Q: What does r²SCAN give for Ba4AgP (P4/mmm)?
A: The Im ε_inter at ħω = 3 eV is 9.7 and the Im ε_inter at ħω = 5 eV is 4.4.